Ni16GaSn15O48 in R3 by r2SCAN+U => unit cell volume (hexagonal axes, 240 atoms) 2652 Å³
ZrRuPdGa in F-43m, No. 216 by WC => cell volume V 251.0 Å³, number of formula units Z 4, volume per atom 15.69 Å³
NbN in Fm-3m by DFT-PBE => unit-cell volume 88.28 Å³, number of atoms in the cell 8, volume per atom 11.03 Å³
GaSb-I by optB86b-vdW => cell volume V (8 atoms) 234.3 Å³, volume per atom 29.29 Å³
Sr2CuO3 in Immm, No. 71 by HISS => unit cell volume 171.8 Å³, number of formula units Z 2
TiP3N6 in C2 by r2SCAN+rVV10 => volume of the conventional unit cell (20 atoms) 215.6 Å³, volume per atom 10.78 Å³
SrZr3O6 in R32, No. 155 by MACE-MPA-0 (machine-learned potential) => cell volume V (hexagonal axes, 30 atoms) 407.3 Å³
antifluorite Li2Se in Fm-3m, No. 225 by DFT (r2SCAN) => unit-cell volume 214.3 Å³, number of formula units Z 4, volume per atom 17.86 Å³
CaMgInZn3 in I4/mmm, No. 139 by DFT-PBEsol => unit cell volume (24 atoms) 474.6 Å³
Nb2WSi3C6 in P3m1 by DFT (r2SCAN) => conventional cell volume (12 atoms) 144.8 Å³
1T-HfS2 in P-3m1, No. 164 by DFT (LDA) => cell volume V 62.08 Å³, number of formula units Z 1
Hf2NbC2 in R-3m by DFT (r2SCAN) => unit cell volume (hexagonal axes) 213.2 Å³, number of atoms in the cell 15, volume per atom 14.21 Å³
SnSi7 in R3, No. 146 by GFN1-xTB (tight binding) => unit cell volume (hexagonal axes) 493.0 Å³, number of formula units Z 3, volume per atom 20.54 Å³
wurtzite Si0.5Ge0.5 in P6_3mc, No. 186 by GFN1-xTB (tight binding) => cell volume 92.65 Å³, number of atoms in the cell 4
HfRhPt in P4/nmm, No. 129 by DFT (r2SCAN) => unit cell volume (6 atoms) 100.4 Å³
BaYMn2O5 in P4/nmm by r2SCAN+U => unit cell volume 235.6 Å³, number of atoms in the cell 18
SrPb3 in I4/mmm, No. 139 by DFT (LDA) => unit cell volume (8 atoms) 234.6 Å³
Cr2S3Se in P3m1 by r2SCAN+rVV10 => unit cell volume (6 atoms) 102.3 Å³, volume per atom 17.05 Å³
(PH3S)(PH3Se) in P-1, No. 2 by r2SCAN+rVV10 => unit cell volume (20 atoms) 300.4 Å³
KMn2F5 in Cmmm, No. 65 by r2SCAN+U => cell volume (Z = 2) 231.8 Å³
TiOsIrAl in F-43m, No. 216 by WC => unit cell volume 223.1 Å³, number of formula units Z 4, volume per atom 13.94 Å³
SrZnInSi2 in Imm2 by DFT-PBEsol => conventional cell volume 210.1 Å³, number of formula units Z 2, volume per atom 21.01 Å³
GeTiO3 in P4mm, No. 99 by hybrid DFT (HSE06) => volume of the unit cell (5 atoms) 64.02 Å³
Cs3H2F in Immm, No. 71 by DFT (r2SCAN) => volume of the conventional unit cell (12 atoms) 362.3 Å³, volume per atom 30.19 Å³